Calculations on Ga4CuCo3 in P4/mmm with r2SCAN yield a main component V_zz of the EFG tensor at Cu of -1.24 ×10²¹ V/m², an asymmetry parameter of the electric field gradient at Cu of 0.00, a Cu quadrupolar coupling magnitude of 6.59 MHz and a highest-frequency Cu NQR line of 3.29 MHz.

Calculations on Al6MgSc5 in Immm with r2SCAN yield a main component V_zz of the EFG tensor at Mg of -0.41 ×10²¹ V/m², an asymmetry parameter of the electric field gradient at Mg of 0.53, a Mg quadrupolar coupling magnitude of 1.96 MHz and a highest-frequency Mg NQR line of 0.561 MHz.

With r2SCAN, we obtain for Ru2GeSb in Pmc21 a main component V_zz of the EFG tensor at Ge of -13.7 ×10²¹ V/m², an asymmetry parameter of the electric field gradient at Ge of 0.32, a Ge quadrupolar coupling magnitude of 64.7 MHz, a highest-frequency Ge NQR line of 10.7 MHz, a main component V_zz of the EFG tensor at Sb of -16.8 ×10²¹ V/m² and an asymmetry parameter of the electric field gradient at Sb of 0.84.

With r2SCAN, we obtain for Sn2RuY2 in C2/m a main component V_zz of the EFG tensor at Ru of 5.98 ×10²¹ V/m², an asymmetry parameter of the electric field gradient at Ru of 0.04, a Ru quadrupolar coupling magnitude of 66.5 MHz and a highest-frequency Ru NQR line of 19.9 MHz.

Calculations on Li4AsF in Cmc21 with r2SCAN yield a main component V_zz of the EFG tensor at As of 4.08 ×10²¹ V/m², an asymmetry parameter of the electric field gradient at As of 0.36, an As quadrupolar coupling magnitude of 30.7 MHz, a highest-frequency As NQR line of 15.7 MHz, a main component V_zz of the EFG tensor at F of 0.56 ×10²¹ V/m² and an asymmetry parameter of the electric field gradient at F of 0.62.

Calculations on Rh2Ca2Sb in C2/c with r2SCAN yield a main component V_zz of the EFG tensor at Ca of 2.90 ×10²¹ V/m², an asymmetry parameter of the electric field gradient at Ca of 0.93, a Ca quadrupolar coupling magnitude of 2.86 MHz, a highest-frequency Ca NQR line of 0.557 MHz, a main component V_zz of the EFG tensor at Rh of -8.38 ×10²¹ V/m² and an asymmetry parameter of the electric field gradient at Rh of 0.49.

With r2SCAN, we obtain for HfCuSr2S5 in Cmc21 a main component V_zz of the EFG tensor at Cu of -3.91 ×10²¹ V/m², an asymmetry parameter of the electric field gradient at Cu of 0.73, a Cu quadrupolar coupling magnitude of 20.8 MHz, a highest-frequency Cu NQR line of 11.3 MHz, a main component V_zz of the EFG tensor at Hf of -12.2 ×10²¹ V/m² and an asymmetry parameter of the electric field gradient at Hf of 0.48.

Calculations on C5H4CoNO3P in P21/c with r2SCAN+rVV10 yield a main component V_zz of the EFG tensor at N of -6.30 ×10²¹ V/m², an asymmetry parameter of the electric field gradient at N of 0.18, a N quadrupolar coupling magnitude of 3.11 MHz, a highest-frequency N NQR line of 2.47 MHz, a main component V_zz of the EFG tensor at Co of -7.41 ×10²¹ V/m² and an asymmetry parameter of the electric field gradient at Co of 0.63.

With r2SCAN, we obtain for CaAgSi in Imm2 a main component V_zz of the EFG tensor at Ag of 17.8 ×10²¹ V/m², an asymmetry parameter of the electric field gradient at Ag of 0.12, a main component V_zz of the EFG tensor at Si of 3.00 ×10²¹ V/m² and an asymmetry parameter of the electric field gradient at Si of 0.03.

With r2SCAN+rVV10, we obtain for AcFrSe2 in R-3m a main component V_zz of the EFG tensor at Fr of -25.7 ×10²¹ V/m², an asymmetry parameter of the electric field gradient at Fr of 0.00, a main component V_zz of the EFG tensor at Ac of 11.5 ×10²¹ V/m², an asymmetry parameter of the electric field gradient at Ac of 0.00, a main component V_zz of the EFG tensor at Se of 0.35 ×10²¹ V/m² and an asymmetry parameter of the electric field gradient at Se of 0.00.

Calculations on Cd2HgSe2S in Cmc21 with r2SCAN+rVV10 yield a main component V_zz of the EFG tensor at Cd of -1.71 ×10²¹ V/m², an asymmetry parameter of the electric field gradient at Cd of 0.22, a main component V_zz of the EFG tensor at Se of 5.43 ×10²¹ V/m², an asymmetry parameter of the electric field gradient at Se of 0.05, a main component V_zz of the EFG tensor at S of 2.85 ×10²¹ V/m² and an asymmetry parameter of the electric field gradient at S of 0.78.

With r2SCAN+rVV10, we obtain for Mg3[BPO4(OH)3]2·6H2O in P-1 a main component V_zz of the EFG tensor at B of 0.47 ×10²¹ V/m², an asymmetry parameter of the electric field gradient at B of 0.33, a B quadrupolar coupling magnitude of 0.459 MHz, a highest-frequency B NQR line of 0.234 MHz, a main component V_zz of the EFG tensor at P of 3.10 ×10²¹ V/m² and an asymmetry parameter of the electric field gradient at P of 0.25.